First-principles data

According to HSE06+SOC, holes in the valence band of orthorhombic BaSrMgP2 in Cmc21 has a S at carrier concentration 1e+18 cm⁻³ and T = 900 K of 689 uV/K, a S at carrier concentration 1e+19 cm⁻³ and T = 900 K of 491 uV/K, a S at carrier concentration 1e+20 cm⁻³ and T = 900 K of 298 uV/K and a S at carrier concentration 1e+21 cm⁻³ and T = 900 K of 126 uV/K.
According to r²SCAN+SOC, conduction electrons in tetragonal Na5CuO2S in P4/mmm has a S at carrier concentration 1e+18 cm⁻³ and T = 900 K of -631 uV/K, a S at carrier concentration 1e+19 cm⁻³ and T = 900 K of -434 uV/K, a S at carrier concentration 1e+20 cm⁻³ and T = 900 K of -251 uV/K and a S at carrier concentration 1e+21 cm⁻³ and T = 900 K of -126 uV/K.
At the HSE06+SOC level, conduction electrons in monoclinic Zn(IO3)2 (zinc iodate) in P21 shows a S at carrier concentration 1e+18 cm⁻³ and T = 900 K of -762 uV/K, a S at carrier concentration 1e+19 cm⁻³ and T = 900 K of -564 uV/K, a S at carrier concentration 1e+20 cm⁻³ and T = 900 K of -365 uV/K and a S at carrier concentration 1e+21 cm⁻³ and T = 900 K of -168 uV/K.
At the HSE06+SOC level, conduction electrons in monoclinic Al2(SO4)(OH)3Cl·6H2O in C2/c shows a S at carrier concentration 1e+18 cm⁻³ and T = 900 K of -548 uV/K, a S at carrier concentration 1e+19 cm⁻³ and T = 900 K of -351 uV/K and a S at carrier concentration 1e+20 cm⁻³ and T = 900 K of -168 uV/K.
According to HSE06+SOC, holes in the valence band of magnesium aluminum oxide spinel in Fd-3m has a S at carrier concentration 1e+18 cm⁻³ and T = 900 K of 894 uV/K, a S at carrier concentration 1e+19 cm⁻³ and T = 900 K of 695 uV/K, a S at carrier concentration 1e+20 cm⁻³ and T = 900 K of 497 uV/K and a S at carrier concentration 1e+21 cm⁻³ and T = 900 K of 298 uV/K.
According to HSE06+SOC, holes in AgCu2PSe4 in I-42m has a S at carrier concentration 1e+18 cm⁻³ and T = 900 K of 716 uV/K, a S at carrier concentration 1e+19 cm⁻³ and T = 900 K of 520 uV/K, a S at carrier concentration 1e+20 cm⁻³ and T = 900 K of 331 uV/K and a S at carrier concentration 1e+21 cm⁻³ and T = 900 K of 167 uV/K.
According to r²SCAN+SOC, holes in the valence band of trigonal Y2O2(CN2) (yttrium dioxymonocyanamide) in P-3m1 has a S at carrier concentration 1e+18 cm⁻³ and T = 900 K of 843 uV/K, a S at carrier concentration 1e+19 cm⁻³ and T = 900 K of 645 uV/K, a S at carrier concentration 1e+20 cm⁻³ and T = 900 K of 446 uV/K and a S at carrier concentration 1e+21 cm⁻³ and T = 900 K of 248 uV/K.
At the HSE06+SOC level, holes in CaV2O2F8 in C2/m shows a S at carrier concentration 1e+18 cm⁻³ and T = 900 K of 852 uV/K, a S at carrier concentration 1e+19 cm⁻³ and T = 900 K of 654 uV/K, a S at carrier concentration 1e+20 cm⁻³ and T = 900 K of 456 uV/K and a S at carrier concentration 1e+21 cm⁻³ and T = 900 K of 258 uV/K.
At the HSE06+SOC level, conduction electrons in monoclinic TlBSe3 in Cc shows a S at carrier concentration 1e+18 cm⁻³ and T = 900 K of -603 uV/K, a S at carrier concentration 1e+19 cm⁻³ and T = 900 K of -407 uV/K, a S at carrier concentration 1e+20 cm⁻³ and T = 900 K of -223 uV/K and a S at carrier concentration 1e+21 cm⁻³ and T = 900 K of -83 uV/K.
According to r²SCAN+SOC, holes in the valence band of triclinic RbNbO3 (rubidium niobate) in P-1 (remark: The holes are so heavy that they may hop rather than move in bands, which the calculation assumes) has a S at carrier concentration 1e+18 cm⁻³ and T = 900 K of 781 uV/K, a S at carrier concentration 1e+19 cm⁻³ and T = 900 K of 583 uV/K, a S at carrier concentration 1e+20 cm⁻³ and T = 900 K of 385 uV/K and a S at carrier concentration 1e+21 cm⁻³ and T = 900 K of 189 uV/K.
According to HSE06+SOC, holes in the valence band of trigonal BaMg2P2 in P-3m1 has a S at carrier concentration 1e+18 cm⁻³ and T = 900 K of 726 uV/K, a S at carrier concentration 1e+19 cm⁻³ and T = 900 K of 528 uV/K, a S at carrier concentration 1e+20 cm⁻³ and T = 900 K of 333 uV/K and a S at carrier concentration 1e+21 cm⁻³ and T = 900 K of 160 uV/K.
At the HSE06+SOC level, conduction electrons in orthorhombic BaZnS2 in Pnma shows a S at carrier concentration 1e+18 cm⁻³ and T = 900 K of -547 uV/K, a S at carrier concentration 1e+19 cm⁻³ and T = 900 K of -350 uV/K and a S at carrier concentration 1e+20 cm⁻³ and T = 900 K of -170 uV/K.
According to r²SCAN+SOC, electrons in Sr4SeS3 in P4/mmm has a S at carrier concentration 1e+18 cm⁻³ and T = 900 K of -637 uV/K, a S at carrier concentration 1e+19 cm⁻³ and T = 900 K of -439 uV/K, a S at carrier concentration 1e+20 cm⁻³ and T = 900 K of -246 uV/K and a S at carrier concentration 1e+21 cm⁻³ and T = 900 K of -83 uV/K.
According to HSE06+SOC, conduction electrons in tetragonal NbOCl3 (niobium(V) oxychloride) in P-421m (remark: The electrons are so heavy that they may hop rather than move in bands, which the calculation assumes) has a S at carrier concentration 1e+18 cm⁻³ and T = 900 K of -913 uV/K, a S at carrier concentration 1e+19 cm⁻³ and T = 900 K of -715 uV/K, a S at carrier concentration 1e+20 cm⁻³ and T = 900 K of -517 uV/K and a S at carrier concentration 1e+21 cm⁻³ and T = 900 K of -320 uV/K.
According to HSE06+SOC, electrons in CaTe2 in I4/mcm has a S at carrier concentration 1e+18 cm⁻³ and T = 900 K of -93 uV/K, a S at carrier concentration 1e+19 cm⁻³ and T = 900 K of -430 uV/K, a S at carrier concentration 1e+20 cm⁻³ and T = 900 K of -385 uV/K and a S at carrier concentration 1e+21 cm⁻³ and T = 900 K of -195 uV/K.
According to HSE06+SOC, holes in the valence band of trigonal BaCa2O3 in P-3m1 has a S at carrier concentration 1e+18 cm⁻³ and T = 900 K of 844 uV/K, a S at carrier concentration 1e+19 cm⁻³ and T = 900 K of 646 uV/K, a S at carrier concentration 1e+20 cm⁻³ and T = 900 K of 449 uV/K and a S at carrier concentration 1e+21 cm⁻³ and T = 900 K of 260 uV/K.